Simulation summary

According to r2SCAN+U, CaMg30VO32 (space group P4/mmm) (remark: without LO-TO splitting) has a highest phonon wavenumber at q = 0 (without LO–TO splitting) of 654 1/cm.
According to r2SCAN, YIn(PO4)2 (space group I-4m2) (remark: without LO-TO splitting) has a highest phonon wavenumber at q = 0 (without LO–TO splitting) of 1075 1/cm.
According to PBEsol, Nb2CrMn (space group Fm-3m) (uniaxial ε_[001] = +2%, ε⊥ = 0) (remark: without LO-TO splitting) has a highest phonon wavenumber at q = 0 (without LO–TO splitting) of 261 1/cm.
At the PBEsol level, RuTi4Al5 (space group P4/mmm) (remark: without LO-TO splitting) shows a highest phonon wavenumber at q = 0 (without LO–TO splitting) of 341 1/cm.
At the r2SCAN+U level, Cu2CoO3 (space group Pmmn) (remark: without LO-TO splitting) shows a highest phonon wavenumber at q = 0 (without LO–TO splitting) of 568 1/cm.
At the PBEsol level, K3NaMoWO8 (space group P3m1) (-0.5% uniaxial strain along [11-20]) (remark: without LO-TO splitting) shows a highest phonon wavenumber at q = 0 (without LO–TO splitting) of 942 1/cm.
According to r2SCAN+rVV10, CaN2F2 (space group C2/m) (remark: has imaginary modes; without LO-TO splitting) has a highest phonon wavenumber at q = 0 (without LO–TO splitting) of 2406 1/cm.
According to PBEsol, Hg3S2Se (space group P3m1) (remark: without LO-TO splitting) has a highest phonon wavenumber at q = 0 (without LO–TO splitting) of 271 1/cm.
According to HSE06, Sr2SnS3Se (space group Ama2) (remark: without LO-TO splitting) has a highest phonon wavenumber at q = 0 (without LO–TO splitting) of 360 1/cm.
According to r2SCAN, LaInS3 (space group Pnma) (remark: without LO-TO splitting) has a highest phonon wavenumber at q = 0 (without LO–TO splitting) of 323 1/cm.
At the r2SCAN level, CsSn (space group P-43n) (remark: without LO-TO splitting) shows a highest phonon wavenumber at q = 0 (without LO–TO splitting) of 194 1/cm.
According to PBEsol, ZnTl2SnP4 (space group I-42m) (remark: without LO-TO splitting) has a highest phonon wavenumber at q = 0 (without LO–TO splitting) of 327 1/cm.
At the r2SCAN+D3(BJ) level, CsMg4PAs2 (space group P4/mmm) (remark: without LO-TO splitting) shows a highest phonon wavenumber at q = 0 (without LO–TO splitting) of 330 1/cm.
According to PBEsol, half-Heusler HfIrAs (remark: without LO-TO splitting) has a highest phonon wavenumber at q = 0 (without LO–TO splitting) of 179 1/cm.
According to PET-OMat-S (machine-learned potential), Zn3InFeO6 (space group R3m) (remark: without LO-TO splitting) has a highest phonon wavenumber at q = 0 (without LO–TO splitting) of 592 1/cm.
According to r2SCAN+rVV10, Sn3Se2S2 (space group C2/m) (remark: without LO-TO splitting) has a highest phonon wavenumber at q = 0 (without LO–TO splitting) of 280 1/cm.
According to PBEsol, NaGaSTe (space group Cc) (remark: without LO-TO splitting) has a highest phonon wavenumber at q = 0 (without LO–TO splitting) of 353 1/cm.
According to r2SCAN, Na10EuSn12 (space group I-43m) (remark: without LO-TO splitting) has a highest phonon wavenumber at q = 0 (without LO–TO splitting) of 171 1/cm.
According to HSE06, YScCu2Ga2 (space group P-3m1) (under 3 GPa pressure) (remark: without LO-TO splitting) has a highest phonon wavenumber at q = 0 (without LO–TO splitting) of 247 1/cm.
At the r2SCAN level, orthorhombic SrCeO3 (remark: without LO-TO splitting) shows a highest phonon wavenumber at q = 0 (without LO–TO splitting) of 657 1/cm.
At the HSE06 level, SnTi3CGe3 (space group P3m1) (remark: without LO-TO splitting) shows a highest phonon wavenumber at q = 0 (without LO–TO splitting) of 737 1/cm.
According to PBEsol, Ba4SSe3 (space group P4/mmm) (remark: without LO-TO splitting) has a highest phonon wavenumber at q = 0 (without LO–TO splitting) of 192 1/cm.
According to EAM (force field), Fe5Co3Ni6 (space group Cm) (remark: without LO-TO splitting) has a highest phonon wavenumber at q = 0 (without LO–TO splitting) of 299 1/cm.
At the PBEsol level, YAgNiB2C (space group I-4m2) (remark: without LO-TO splitting) shows a highest phonon wavenumber at q = 0 (without LO–TO splitting) of 1395 1/cm.